Within r²SCAN+rVV10, a (110)-oriented hafnium triselenide surface (Cmcm, no. 63) (top layer Se, then Hf, from the bulk band edges) is found to have a surface ionization energy of 5.13 eV.
Within DFT-HSE06, a (100)-oriented MnNbF6 surface (Fm-3m, no. 225) (top layer F, then MnNbF4, from the bulk band edges) is found to have a surface ionization energy of 5.83 eV.
Within r²SCAN+rVV10, a (100)-oriented Rb2CdPb surface (Cmcm, no. 63) is found to have a surface ionization energy of 1.90 eV.
a (10-11)-oriented barium hypomanganate surface (R-3m, no. 166) (top layer a half layer of Ba, then Ba and O, from the bulk band edges) was studied in r²SCAN+U, where its surface ionization energy equals 3.63 eV.
Within DFT-HSE06, a (100)-oriented GaAl3As4 surface (P-43m, no. 215) (top layer Ga (out of GaAl), then 2 As, from the bulk band edges) is found to have a surface ionization energy of 5.40 eV.
Within r²SCAN+U+rVV10, the (10-10) surface of Cs3Cr2Br9 (P63/mmc) (ending in half a plane of Cs over Br, from the bulk band edges) is found to have a surface ionization energy of 6.05 eV.
Within DFT-r2SCAN, the (0001) surface of KScMo2O8 (P-3m1) (ending in half a plane of KO2 over Mo, from the bulk band edges) is found to have a surface ionization energy of 7.01 eV.
Within DFT-HSE06, a (11-20)-oriented GaAlF6 surface (R-3, no. 148) (top layer a half layer of F, then a half layer of F and F, from the bulk band edges) is found to have a surface ionization energy of 13.74 eV.
a (11-20)-oriented CaZnAsH surface (R-3m, no. 166) (t_film = 4.1 Å) was studied in DFT-r2SCAN, where its surface ionization energy equals 4.68 eV.
The (100) surface of Ca6SnO8 (Fm-3m) (ending in Ca2SnO4 over O, from the bulk band edges) was studied in DFT-HSE06, where its surface ionization energy equals 5.88 eV.
a (0001)-oriented SrMnSeO6 surface (P312, no. 149) (top layer a half layer of Sr, then 3 O, from the bulk band edges) was studied in r²SCAN+U, where its surface ionization energy equals 3.88 eV.
Within r²SCAN+rVV10, a (201)-oriented Mg2HfSe4 surface (Cmmm, no. 65) is found to have a surface ionization energy of 5.89 eV.